Computed values

At the r²SCAN level, La3Ag5Zn6 (Immm) shows a volume-specific absorption cross-section σ_abs/V of a small sphere in H₂O (400–700 nm) of 24 μm²/μm³ and a volume-specific absorption cross-section σ_abs/V of a small sphere in H₂O (700–1350 nm) of 4.2 μm²/μm³.
According to r²SCAN, CuZn2InSe4 (I-42m) (at 300 K) has a phonon frequency at which cumulative κ_lat reaches 50% of the total of 34 cm-1 and a phonon frequency at which cumulative κ_lat reaches 90% of the total of 80 cm-1.